First-principles data

At the r²SCAN level, ilmenite sodium metaantimonate (0001) shows a surface IP of 5.64 eV.
At the r²SCAN level, the 193Ir Mössbauer spectrum of CaCrIrO6 in P-31c, No. 163 shows an isomer shift (IS) at the Ir site relative to Ir metal of 0.63 mm/s.